First-principles data

formula & symmetry & case & method & remark & result \\
\hline
Zn$_2$Cl$_3$Br & Pmm2, orthorhombic & - & MGGAC & - & electron effective mass 0.40 m_e \\
β-PbO2 & P42/mnm & - & r2SCAN+SOC & The undoped crystal's own electrons and holes change the coefficient by 10 μV/K or more up to 10²⁰ per cm³ at 300 K, up to 10²¹ at 600 K and up to 10²¹ at 900 K, and the second set's often at heavier doping and lower temperature too. Those values, of which some even have their sign reversed, hang on the overlap, and on giving electrons and holes the same relaxation time. r2SCAN can close a real gap & undoped conductivity over relaxation time (300 K) 9.4 ×10¹⁸ per Ω m s; undoped conductivity over relaxation time (600 K) 16 ×10¹⁸ per Ω m s; undoped conductivity over relaxation time (900 K) 21 ×10¹⁸ per Ω m s \\
zincblende magnesium selenide & - & substitutional bromine on the selenium site, Δμ at the growth limit of lowest defect ΔH$_f$ & r2SCAN+rVV10 with HSE06 band edges & - & formation energy with Fermi level in mid gap -0.27 eV \\
Sc$_3$ZnGa$_2$(11-20) surface & P-3m1, trigonal & - & r2SCAN meta-GGA & - & work function 3.98 eV \\
BaYB$_{12}$ & P4/mmm, tetragonal & - & r2SCAN meta-GGA & - & plasma frequency 4.01 eV; rms Fermi velocity 9.36 ×10⁵ m/s; resistivity times mean free path 29.0 ×10⁻¹⁶ Ω m²; lowest plasma frequency 3.25 eV; highest plasma frequency 4.34 eV; resistivity times mean free path along best axis 24.9 ×10⁻¹⁶ Ω m² \\
sodium orthotellurate & R-3, rhombohedral & - & r2SCAN meta-GGA & - & volume 12.9 Å³/atom \\
RbNa$_2$SbO$_4$ & I-42m, tetragonal & - & r2SCAN+SOC & - & valence spin splitting 0.00 meV; conduction spin splitting 0.00 meV \\
Hf6ZnIn5 & Cmmm & - & r2SCAN meta-GGA & - & plasma frequency 4.75 eV; rms Fermi velocity 5.47 ×10⁵ m/s; resistivity times mean free path 12.6 ×10⁻¹⁶ Ω m²; lowest plasma frequency 3.68 eV; highest plasma frequency 5.23 eV; resistivity times mean free path along best axis 10.7 ×10⁻¹⁶ Ω m² \\